Calculated properties

DFT (r2SCAN) run on In4IrRhY2 (Amm2) (remark: metallic, and in good metals electrons carry most of the heat) finished: bulk over shear modulus = 3.06, longitudinal sound speed = 4.02 km/s, transverse sound speed = 1.92 km/s, mean sound speed = 2.15 km/s, Debye temperature = 230 K, minimum lattice thermal conductivity = 0.56 W/(m K)